First-principles data

crystal & space group & method & μ_orb of the most magnetic atom (r2SCAN) [μ_B] \\
\hline
tetragonal Pt₂NiFe & P4/mmm, No. 123 & r²SCAN with spin-orbit coupling in second variation & 0.071 \\
rhombohedral Mn₂Ba₅Te₂F₁₀ & R3̄m, No. 166 & r²SCAN with spin-orbit coupling in second variation & 0.030 \\